Calculated properties

Pd3PtInAl (Pmn21, No. 31)
functional: r2SCAN+rVV10
cell volume (12 atoms): 184.4 Å³

MgCdSeS (P3m1, No. 156)
functional: r2SCAN+rVV10
cell volume: 101.7 Å³
number of formula units Z: 1